Q: What does PET-MAD-S 1.6 (machine-learned potential) give for AlGa$_2$SbAs$_2$ [No. 21]?
A: The VRH shear modulus G is 23.81 GPa, the aggregate Young's modulus Y (VRH) is 63.64 GPa, the maximum zone-centre vibrational frequency of the computational cell is 270.3 cm^-1, the ν (Hill average) is 0.337, the isotropic aggregate V$_P$ is 4.023 km s⁻¹ and the transverse acoustic velocity v$_T$ in polycrystalline form is 1.996 km s⁻¹.

Q: What does r2SCAN give for NpB$_6$ [No. 221]?
A: The spectral position of the reflectivity minimum is 410 nm and the reflectance at the dip minimum is 29 %.